Computed values

r²SCAN shifted to the HSE06 gap predicts that Ba2AgCuTe2F2 (P-4m2) has a long-wavelength index of refraction of 2.43, an electronic dielectric constant of 5.91, an optical constant n at 589 nm of 2.62, an optical birefringence (λ → ∞) of 0.119, a birefringence at 589 nm of 0.185 and a direct absorption onset at α = 1 μm⁻¹ of 2.81 eV.
r²SCAN+rVV10 predicts that a film of orthorhombic SrHfO₃(001) on cubic CoAl₂O₄(110), lattice match 2 has a W_sep of 2.91 J m⁻², a shortest nearest-neighbor distance across the interface of 1.83 Å and an interface dipole of -1.39 eV.